Formula & Space group & Method & Energy above the convex hull [meV/atom] & Cohesive energy per atom [eV atom⁻¹] & DOS at EF [per eV per atom] & Sommerfeld constant without mass enhancement [mJ/(mol K²)] & Density [g/cm³] & Formation energy with SOC [eV atom⁻¹] \\
\hline
SrCuAu4Al2 & R-3m & r2SCAN meta-GGA & 89 & 3.78 & 0.34 & 6.48 & 10.63 & -0.475 \\
Y5Sb4Te & Immm & r2SCAN+rVV10 & 3 & 5.01 & 0.21 & 4.9 & 5.97 & -1.473 \\